DFT results

Q: What does r2SCAN with HSE06 band edges give for Al substituting for Mg in magnesium orthogermanate [Imma, No. 74] (Wyckoff site 4c, atomic coordinates 0.25, 0.25, 0.25) (remark: further charges may be stable)?
A: The number of unpaired electrons in the +1 charge state is 0.00 and the number of unpaired electrons in the 0 charge state is 1.

Task: estimate the r2SCAN with HSE06 band edges result for a native Y interstitial in O6 Sc1 Y3 [Cmc2₁, No. 36] (remark: further charges may be stable).
Answer: number of unpaired electrons in the +3 charge state 0.00, number of unpaired electrons in the +2 charge state 1 and number of unpaired electrons in the +1 charge state 0.00

Task: estimate the r2SCAN with HSE06 band edges result for a Sr vacancy defect in Ba1 O2 Se2 Sr1 Zn2 [P3m1, No. 156] (remark: further charges may be stable).
Answer: number of unpaired electrons in the +4 charge state 0.00, number of unpaired electrons in the -1 charge state 1 and number of unpaired electrons in the -2 charge state 0.00

Q: What does r2SCAN with HSE06 band edges give for a native O interstitial in scheelite lutetium niobate [I4₁/a, No. 88]?
A: The number of unpaired electrons in the +2 charge state is 0.00, the number of unpaired electrons in the +1 charge state is 1, the number of unpaired electrons in the 0 charge state is 0.00 and the number of unpaired electrons in the -2 charge state is 0.00.